Q: What does LDA give for tetragonal SrMg2Lu (space group P4/mmm) (remark: doubtful)?
A: The average vF is 2.641 10⁵ m/s.

Task: estimate the r2SCAN result for monoclinic BaBiSb (space group P21/m).
Answer: mean atomic volume 37 Å^3/atom

Task: estimate the r2SCAN result for cubic Rh6Zn2B (space group Fm-3m).
Answer: Drude plasma energy ħΩ_p 5.04 eV, Fermi velocity vF (rms) 4.23 ×10⁵ m/s and interconnect figure of merit ρλ 8.92 ×10⁻¹⁶ Ω m²

Q: What does r²SCAN+rVV10 with HSE06 band edges give for the 2D heterostructure ZrSe2/W0.5Mo0.5Te2 (remark: unreliable, as it has next to no gap)?
A: The CBM of ZrSe2 relative to W0.5Mo0.5Te2 is -1.135 eV.

Q: What does r2SCAN give for SrPd2Ag10 (space group Fmmm)?
A: The volume-specific absorption cross-section σ_abs/V of a small sphere in H₂O (400–700 nm) is 33 μm²/μm³ and the volume-specific absorption cross-section σ_abs/V of a small sphere in H₂O (700–1350 nm) is 3.3 μm²/μm³.

Task: estimate the r2SCAN result for orthorhombic Ba3Ca (space group Immm).
Answer: Vzz(Ca) 0.46 ×10²¹ V/m², asymmetry parameter of the electric field gradient at Ca 0.90, Ca quadrupolar coupling constant CQ (absolute value) 0.452 MHz and highest ν_NQR(Ca) 0.088 MHz

Q: What does r2SCAN give for rhombohedral AuGeP (space group R3m)?
A: The energy above the convex hull is 52 meV atom⁻¹, the cohesive energy of the solid is 3.69 eV per atom, the mass per unit volume is 7.63 g cm⁻³ and the DFT+SOC formation energy is -0.119 eV per atom.

Task: estimate the r2SCAN result for trigonal VMoC (space group P3m1).
Answer: C11 511 GPa, C12 120 GPa, C13 149 GPa, C33 480 GPa, C44 119 GPa and C14 -27.8 GPa

Q: What does r²SCAN+rVV10 give for BaSr2In2Sb4 (space group C2/m)?
A: The solar energy absorption of an opaque layer is 57 %, the visible transmittance T_vis at a film thickness of 10 nm is 33 %, the spectral width of the indefinite-permittivity range is 0.00 eV and the absorptive part ε2 of the interband dielectric function averaged from 800 to 2500 nm is 11.

Q: What does r2SCAN give for tetragonal TaV2N3 (space group P4/mmm)?
A: The C33 is 504.5 GPa, the C44 is 67.04 GPa, the Poisson's ratio (Voigt–Reuss–Hill average) is 0.349, the isotropic aggregate VP is 7.120 km/s, the polycrystalline transverse sound velocity is 3.428 km/s and the Debye temperature (elastic) is 516.3 K.

Q: What does r2SCAN give for orthorhombic LaCuAu3 (space group Cmcm)?
A: The DOS at the Fermi level (SOC included) is 0.39 per eV per atom.

Q: What does r²SCAN+rVV10 give for CoPt(101) with a LaZn(111) overlayer?
A: The work of separation is 3.20 J/m², the closest atomic contact across the interface is 2.30 angstrom and the junction contact potential is -2.60 eV.

Task: estimate the Stillinger-Weber (force field) result for rhombohedral Cd2Hg2ZnSe5 (space group R3m) (+2.4% biaxial strain in the (10-10) plane, other dimensions held).
Answer: lowest optical phonon frequency at Γ (imaginary shown as negative) 31.56 cm^-1

Q: What does r²SCAN+rVV10 give for triclinic Sb3SeS3 (space group P-1)?
A: The calculated band gap is 0.0 eV.

Task: estimate the r²SCAN+rVV10 with HSE06 band edges result for a cubic CdS(110)/InN(11-20) stack.
Answer: VBM of CdS relative to InN -0.25 eV and CBM of CdS relative to InN 1.18 eV

Q: What does r2SCAN give for orthorhombic Pd8InBi2 (space group Immm)?
A: The C11 is 160 GPa, the C12 is 120 GPa, the C13 is 122 GPa, the C22 is 179 GPa, the C23 is 119 GPa and the C33 is 169 GPa.